Simulation summary

Within r²SCAN with HSE06 band edges, a vacant Be site (Va_Be) in Be₄Te₃Se in No. 115 (site 2g at 0 0.5 0.61, in the growth that favours it most) (remark: further charges may be stable) is found to have a defect formation energy at the valence band maximum (q = -1) of 2.18 eV and a defect formation energy at the valence band maximum (q = -2) of 3.17 eV.
Within r²SCAN with HSE06 band edges, N on S's site in marcasite FeS2 in Pnnm (in the growth that favours it most) is found to have a defect formation energy at the valence band maximum (q = +1) of 2.52 eV, a defect formation energy at the valence band maximum (q = 0) of 3.17 eV and a defect formation energy at the valence band maximum (q = -1) of 4.22 eV.
Interstitial Sn (Snᵢ) in SrSn(PO₄)₂ in No. 15 (in the growth that favours it most) was studied in r²SCAN with HSE06 band edges (remark: further charges may be stable), where its defect formation energy at the valence band maximum (q = +4) equals -5.74 eV, its defect formation energy at the valence band maximum (q = +3) equals -4.82 eV, its defect formation energy at the valence band maximum (q = +2) equals -4.02 eV, its defect formation energy at the valence band maximum (q = +1) equals 0.03 eV and its defect formation energy at the valence band maximum (q = 0) equals 3.36 eV.
Within r²SCAN with HSE06 band edges, F replacing O (F_O) in CaTa₂O(P₄O₁₃)(P₂O₇) in No. 12 (site 4i at 0.28 0 0.46, in the growth that favours it most) (remark: further charges may be stable; Its formation energy is below zero at every Fermi level, so either the crystal takes up this defect in bulk, or a competing phase that would limit it isn't listed) is found to have a defect formation energy at the valence band maximum (q = +1) of -3.92 eV and a defect formation energy at the valence band maximum (q = 0) of -0.12 eV.